* Zr2WB6 (P6/mmm): r²SCAN Re(ε) at 633 nm -4.6, absorptive part ε2 of the complex permittivity for 633 nm light 14
* BaN2F (Pmmn): r²SCAN Re(ε) at 633 nm 1.0, absorptive part ε2 of the complex permittivity for 633 nm light 0.02
* La2Mg4RhAg (Amm2): r²SCAN Re(ε) at 633 nm -6.0, absorptive part ε2 of the complex permittivity for 633 nm light 20
* PtGaGe (F-43m): r²SCAN Re(ε) at 633 nm -6.3, absorptive part ε2 of the complex permittivity for 633 nm light 16
* Sr2Au3SnGe4 (P-4m2): r²SCAN Re(ε) at 633 nm 1.5, absorptive part ε2 of the complex permittivity for 633 nm light 19
* Sr2InGaN (P2_1/m): r²SCAN+rVV10 Re(ε) at 633 nm 6.2, absorptive part ε2 of the complex permittivity for 633 nm light 7.8
* hexagonal nickel monoantimonide: r²SCAN Re(ε) at 633 nm -6.2, absorptive part ε2 of the complex permittivity for 633 nm light 15
* Y2Au3Ga (Pmm2): r²SCAN Re(ε) at 633 nm -6.5, absorptive part ε2 of the complex permittivity for 633 nm light 11
* ZrZn (Pnma): r²SCAN Re(ε) at 633 nm 1.4, absorptive part ε2 of the complex permittivity for 633 nm light 21
* TaAu3 (P-6m2): r²SCAN Re(ε) at 633 nm -15, absorptive part ε2 of the complex permittivity for 633 nm light 25
* EuAgTiO4 (Pbcm): r²SCAN Re(ε) at 633 nm 5.7, absorptive part ε2 of the complex permittivity for 633 nm light 0.87
* SrSb (P6_3/mmc): r²SCAN+rVV10 Re(ε) at 633 nm 4.8, absorptive part ε2 of the complex permittivity for 633 nm light 2.5
* Nb2CrB2 (P4/mbm): r²SCAN Re(ε) at 633 nm 6.8, absorptive part ε2 of the complex permittivity for 633 nm light 27
* AuZn6Ga (P-1): r²SCAN Re(ε) at 633 nm -12, absorptive part ε2 of the complex permittivity for 633 nm light 28
* Ti3Al (Pmmn): r²SCAN Re(ε) at 633 nm 2.1, absorptive part ε2 of the complex permittivity for 633 nm light 24
* La3Ag2Zn2Si4 (Immm): r²SCAN Re(ε) at 633 nm 6.1, absorptive part ε2 of the complex permittivity for 633 nm light 17
* nickel monoaluminide (P2_13): r²SCAN Re(ε) at 633 nm 4.9, absorptive part ε2 of the complex permittivity for 633 nm light 13
* YPd4CuGa2 (R-3m): r²SCAN Re(ε) at 633 nm -7.3, absorptive part ε2 of the complex permittivity for 633 nm light 11
* V4MoFe (P4/mmm): r²SCAN Re(ε) at 633 nm -1.9, absorptive part ε2 of the complex permittivity for 633 nm light 30
* C15 PuRu2: r²SCAN Re(ε) at 633 nm -6.7, absorptive part ε2 of the complex permittivity for 633 nm light 34
* NbMnRuSi (F-43m): r²SCAN Re(ε) at 633 nm 41, absorptive part ε2 of the complex permittivity for 633 nm light 29
* SrCa2Mg3 (P4/mmm): r²SCAN Re(ε) at 633 nm -5.5, absorptive part ε2 of the complex permittivity for 633 nm light 10
* Co3ZnAl2 (P4/mmm): r²SCAN Re(ε) at 633 nm -0.32, absorptive part ε2 of the complex permittivity for 633 nm light 17
* ordered Ga0.1875Al0.8125 (Amm2): r²SCAN Re(ε) at 633 nm -60, absorptive part ε2 of the complex permittivity for 633 nm light 31